formula & space group & functional & remark & result \\
\hline
ordered K0.5Na0.5CN & Pmc21 & GGA-PBEsol & - & cell volume V 379.2 Å³; number of atoms in the cell 12 \\
AuGaS2 & Pc & r²SCAN & - & cell volume V 177.4 Å³; number of formula units Z 2 \\
Mg6 Mn1 O8 Zn1 & P4/mmm & r2SCAN+U & - & cell volume V (Z = 1) 153.8 Å³ \\
I6 K2 Na1 Y1 & R3 & r2SCAN+rVV10 & - & cell volume V (hexagonal axes, 30 atoms) 1264 Å³ \\
GaInNAs & Pmn21 & PET-MAD-S 1.6 (machine-learned potential) & - & cell volume V (8 atoms) 150.1 Å³ \\
Mo4 Ta3 & I4/mmm & EAM (force field) & - & cell volume V 231.6 Å³; number of atoms in the cell 14; volume per atom 16.54 Å³ \\
Na2TaNbO6 & C2 & r²SCAN & - & cell volume V 268.9 Å³; number of formula units Z 2 \\
In4 P5 Y1 & I-4m2 & HSE & - & cell volume V 535.8 Å³; number of formula units Z 2 \\
Cd2HgAsI3 & Pm & GGA-PBEsol & - & cell volume V (7 atoms) 260.9 Å³ \\
H6 Mg1 Mn1 Rb2 & P-3m1 & r²SCAN & - & cell volume V (Z = 1) 154.6 Å³; volume per atom 15.46 Å³ \\
K2Hg(CN)4 & Fd-3m & r²SCAN & - & cell volume V 2109 Å³; number of atoms in the cell 88 \\
Cu1 Ta1 & Pm-3m & r²SCAN & - & cell volume V 29.77 Å³; number of formula units Z 1; volume per atom 14.89 Å³ \\
In3Se & R-3m & SevenNet-0 (machine-learned potential) & - & cell volume V (hexagonal axes, Z = 3) 344.9 Å³ \\
Co1 Nd1 Si3 & I4mm & GGA-PBEsol & - & cell volume V 156.0 Å³; number of atoms in the cell 10 \\
Ge1 Te4 Zr1 & Cmc21 & r2SCAN+rVV10 & - & cell volume V (Z = 4) 718.8 Å³; volume per atom 29.95 Å³ \\
Zr3Te & P4/mmm & GGA-PBEsol & - & cell volume V (4 atoms) 97.47 Å³ \\
Ga6 Lu1 N8 Sc1 & C2/m & PET-OMat-S (machine-learned potential) & - & cell volume V 340.2 Å³; number of formula units Z 2; volume per atom 10.63 Å³ \\
Ag1 Cs2 P1 & Cmcm & HSE & - & cell volume V (16 atoms) 570.9 Å³ \\
Bi1 K1 O6 Sn2 & R3 & HSE & - & cell volume V (hexagonal axes, Z = 3) 404.8 Å³ \\
Si1 Sr4 Zn3 & Pmm2 & r²SCAN & - & cell volume V (8 atoms) 244.8 Å³; volume per atom 30.60 Å³ \\
Pb3 Sn1 & I-42d & MS2 & - & cell volume V (16 atoms) 477.9 Å³ \\
Cu3 Ga1 & Pm-3m & GGA-PBEsol & - & cell volume V (Z = 1) 48.23 Å³; volume per atom 12.06 Å³ \\
Ag1 Cu1 Ru2 & P2/m & AM05 & - & cell volume V 54.58 Å³; number of formula units Z 1 \\
spinel CuRh4FeS8 & F-43m & MACE-MPA-0 (machine-learned potential) & - & cell volume V (Z = 4) 924.6 Å³ \\
MoBr3 & R-3c & PBE0 & not the ground state & cell volume V (hexagonal axes) 651.0 Å³; number of atoms in the cell 24 \\
zinc-blende SiGe & - & LDA & - & cell volume V 168.8 Å³; number of formula units Z 4 \\
orthorhombic Li2NiO2 & - & r2SCANh & - & cell volume V (10 atoms) 91.40 Å³; volume per atom 9.140 Å³ \\
Ga2 O7 Si2 & C2/m & GGA-PBEsol & - & cell volume V 228.9 Å³; number of formula units Z 2 \\
LaY3O6 & Pm & GGA-PBE & - & cell volume V (10 atoms) 145.2 Å³ \\
ordered Sn3Sb0.5As1.5 & R-3m & PET-OMat-S (machine-learned potential) & - & cell volume V (hexagonal axes, 30 atoms) 980.6 Å³; volume per atom 32.69 Å³ \\
Cs3 I2 N6 Rb1 & P4 & rMS-RPBEl & - & cell volume V 418.2 Å³; number of formula units Z 1 \\
Ge1 Pb1 & Cm & HSE03 & - & cell volume V 477.8 Å³; number of formula units Z 8 \\